Computed values

Q: What does r2SCAN give for a (100) slab of Sr₃Ge₂N₂ (space group P2₁/m, #11)?
A: The surface energy γ is 0.78 J m⁻².

Q: What does r2SCAN+rVV10 give for a (110) slab of CdSnSbP (space group Cc, #9) (remark: may be polar)?
A: The surface energy γ is 0.65 J m⁻².